Calculated properties

When trigonal Be6C2N (space group P-3m1) is calculated with r²SCAN, the volume of the conventional unit cell (Z = 1) is 61.20 Å³.